First-principles data

| formula | theory | result |
|---|---|---|
| CuAu-type NaBi | r²SCAN+rVV10 | spectral width of the hyperbolic regime 2.08 eV; average imaginary part of the interband relative permittivity (800–2500 nm) 1.4 |
| NaCl-type YbS | r2SCAN | 5d-projected local density of states at the Fermi level per eV per ytterbium atom 0.036; 4f-projected local density of states at the Fermi level per eV per ytterbium atom 0.94; 3p-projected local density of states at the Fermi level per eV per sulfur atom 0.034 |